Calculated properties

According to BEEF-vdW, 1T-CrTe2 has a lowest zone-center optical phonon frequency (negative if imaginary) of 96.62 1/cm.

At the HSE06 level, BaSrPd2Ga2 [P-3m1] shows a lowest zone-center optical phonon frequency (negative if imaginary) of 54.77 1/cm.

At the r2SCAN level, Ca2CdH6 [Fm-3m] shows a lowest zone-center optical phonon frequency (negative if imaginary) of -556.1 1/cm and an optical birefringence (extraordinary minus ordinary) of 0.000.

According to PBEsol, HfMoGe4 [C2/m] has a lowest zone-center optical phonon frequency (negative if imaginary) of 127.3 1/cm.

According to PBEsol, Cd3Hg2S5 [R3m] (-2% uniaxial strain along [0001]) has a lowest zone-center optical phonon frequency (negative if imaginary) of 20.68 1/cm.

At the PBEsol+D3 level, Sr4Sb2O [I4mm] (remark: doubtful) shows a lowest zone-center optical phonon frequency (negative if imaginary) of 44.28 1/cm.

At the PET-OMAD-S (machine-learned potential) level, CsLiTe [P-6m2] shows a lowest zone-center optical phonon frequency (negative if imaginary) of 60.36 1/cm, a mean phonon thermal conductivity κph at a temperature of 300 K of 0.985 W/m-K, a lattice contribution to the thermal conductivity normal to the c axis at 300 K of 1.058 W/m-K, a lattice thermal conductivity κL along c at 300 K of 0.841 W/m-K and a Tr(κL)/3 at 300 K with zero isotopic mass variance of 1.020 W/m-K.

According to r2SCAN, PtN2 [Pa-3] ((001) biaxial strain, ε∥ = +2.4%, ε⊥ = 0) has a lowest zone-center optical phonon frequency (negative if imaginary) of 167.1 1/cm, an average ε∞ of 21.75 and a n∞ (orientational average) of 4.664.

At the r2SCAN level, BeCu2GeTe4 [I-42m] (using the BeCu2SiTe4 cell parameters) shows a lowest zone-center optical phonon frequency (negative if imaginary) of 61.52 1/cm.

According to r2SCAN, Ac2SeSBr2 [P-4m2] (+0.5% equibiaxial strain in (001)) has a lowest zone-center optical phonon frequency (negative if imaginary) of 53.54 1/cm, an average ε∞ of 4.543, a n∞ (orientational average) of 2.132 and an optical birefringence (extraordinary minus ordinary) of -0.105.

At the r2SCAN level, SrInClBr2 [P21/m] (-1.2% equibiaxial strain in (001)) shows a lowest zone-center optical phonon frequency (negative if imaginary) of 28.41 1/cm, an average ε∞ of 3.579 and a n∞ (orientational average) of 1.892.

At the PBEsol level, Ti3Rh [Cmcm] shows a lowest zone-center optical phonon frequency (negative if imaginary) of 137.7 1/cm, a λep of 0.531 and a mean free path le of conduction electrons at 300 K of 3.465 nm.

According to r2SCAN, BaSr3S4 [P4/mmm] has a lowest zone-center optical phonon frequency (negative if imaginary) of 54.60 1/cm, a mean phonon thermal conductivity κph at a temperature of 300 K of 5.949 W/m-K, a lattice contribution to the thermal conductivity normal to the c axis at 300 K of 6.608 W/m-K, a lattice thermal conductivity κL along c at 300 K of 4.631 W/m-K and a Tr(κL)/3 at 300 K with zero isotopic mass variance of 5.979 W/m-K.

At the PBEsol level, Zr3TiO [Pm-3m] shows a lowest zone-center optical phonon frequency (negative if imaginary) of 158.0 1/cm.

According to r2SCAN, Ni3PdC [Pm-3m] has a lowest zone-center optical phonon frequency (negative if imaginary) of -103.1 1/cm.

According to MACE-MPA-0 (machine-learned potential), YAlSi2 [P-3m1] has a lowest zone-center optical phonon frequency (negative if imaginary) of 91.12 1/cm.